SrCuN (No. 62); DFT (r2SCAN); cell volume 639.0 Å³; number of atoms in the cell 36
Al2AsSb (No. 115); DFT (r2SCAN); unit cell volume 104.1 Å³; number of atoms in the cell 4